Simulation summary

Q: What does DFT-r2SCAN give for LiCd7PdRh15O32 in R3m, no. 160?
A: The formation energy is -1.06 eV per atom.

Q: What does DFT-r2SCAN give for NaMn2O4 in C2/m, no. 12?
A: The density is 4.69 g/cm³ and the cohesive energy is 4.66 eV/atom.

Task: estimate the DFT-r2SCAN result for CuFe2O4 in P21/m.
Answer: density 5.33 g/cm³, energy above competing phases 55 meV/atom and cohesive energy 4.88 eV/atom
In the lab, CuFe2O4 (tetragonal spinel, I41/amd) shows a density of 5.35 g/cm³ (X-ray density).

Q: What does DFT-PBEsol give for CuGe2P2 in I-4, no. 82?
A: The volume is 19.4 Å³ per atom.

Q: What does DFT-r2SCAN give for La4Au3Zn4Si3 in Amm2, no. 38?
A: The volume is 22.1 Å³ per atom.

Q: What does DFT-r2SCAN give for MgV2Rh5Pd4 in Pmm2?
A: The density is 10.48 g/cm³, the cohesive energy is 4.94 eV/atom and the states at Fermi level is 0.68 per eV per atom.

Q: What does DFT-PBEsol give for Pb3CdSe2S2 in R3m, no. 160 (SL with (m, n) = (2, 2))?
A: The hole mass (harmonic mean over directions) is 0.251 m_e.

Task: estimate the DFT-PBE result for Hg3Te2Br2 in I2_13, no. 199.
Answer: net magnetic moment 0.00 μB per atom

Q: What does r²SCAN+rVV10 give for Mg3BN3 in P-6m2, no. 187?
A: The lowest optical vibration is 147 cm⁻¹, the highest vibration at Γ, with the longitudinal shift is 1845 cm⁻¹ and the total width of the hyperbolic ranges is 269 cm⁻¹.

Q: What does B3PW91 give for rock-salt SrSe in Fm-3m?
A: The calculated smallest direct gap is 4.326 eV.
Experimentally, it has a smallest direct gap of 4.47 eV (NaCl type, single crystal, 2 K, direct gap at X point).

Task: estimate the r²SCAN+rVV10 result for Cs2SnGeBr6 in R3m, no. 160.
Answer: density 4.30 g/cm³, energy above competing phases 19 meV/atom and cohesive energy 3.09 eV/atom

Task: estimate the r²SCAN+rVV10 result for Tl3SeI in Cmcm.
Answer: volume 35.6 Å³ per atom

Task: estimate the vdW-DF-cx result for Tl2WSe4 in C222, no. 21.
Answer: density 7.38 g/cm³ and energy above competing phases 147 meV/atom

Task: estimate the DFT-r2SCAN result for LaBi2SbO6 in P2/c, no. 13.
Answer: calculated band gap 1.56 eV

Q: What does DFT-r2SCAN give for PbCdO3 in Pnma, no. 62?
A: The formation energy is -1.10 eV per atom.

Task: estimate the PBE, from the optical spectrum result for Y2MgAu2 in P4/mbm, no. 127 (wavelength: 633, thickness: 10).
Answer: plasma energy of the free electrons 3.94 eV

Q: What does DFT-r2SCAN give for ScMn3FeIr5 in I4_1md, no. 109?
A: The energy above competing phases is 94 meV/atom and the cohesive energy is 5.85 eV/atom.

Q: What does r²SCAN+rVV10 give for α-LaB3O6?
A: The density is 4.25 g/cm³, the energy above competing phases is 20 meV/atom and the cohesive energy is 7.04 eV/atom.
In experiments on LaB3O6 (C2/c), the density is 4.219 g/cm³ (single crystal, calculated from X-ray cell).

Q: What does DFT-r2SCAN give for NbAlB4 in P6/mmm, no. 191?
A: The bulk modulus is 235 GPa.

Task: estimate the PET-OMAD-S (machine-learned potential) result for YScInN3 in P3m1, no. 156.
Answer: volume 12.6 Å³ per atom

Task: estimate the r²SCAN+rVV10 result for Cs3Bi2Cl9 in P-3m1, no. 164.
Answer: density 4.08 g/cm³, energy above competing phases -10 meV/atom and cohesive energy 3.17 eV/atom
When Cs3Bi2Cl9 (Pnma) is measured, the density is 3.848 g/cm³ (298 K).

Task: estimate the DFT-r2SCAN result for Hf5Si3C in P6_3/mcm, no. 193.
Answer: density 11.06 g/cm³, energy above competing phases 27 meV/atom, cohesive energy 6.81 eV/atom and states at Fermi level 0.51 per eV per atom

Q: What does DFT-HSE06 give for Cs3Sn2Br9 in P-3m1, no. 164?
A: The calculated band gap is 0.87 eV.

Q: What does DFT-PBE give for TiCo3Si2 in P6/mmm, no. 191?
A: The net magnetic moment is 0.00 μB per atom.